Simulation summary

r2SCAN meta-GGA predicts that the 151Eu Mössbauer spectrum of EuNiGe3 (europium nickel germanide) (I4mm, tetragonal) has a chemical isomer shift of europium with respect to EuF3 of -9.8 mm/s, an eQV_zz(Eu) of 1.42 mm/s, a Vzz(Eu) of 1.13 ×10²¹ V/m² and a η of the EFG at Eu of 0.00.
r2SCAN meta-GGA predicts that the 151Eu Mössbauer spectrum of As2 Eu1 Na1 O7 (C2, monoclinic) has a chemical isomer shift of europium with respect to EuF3 of 2.1 mm/s.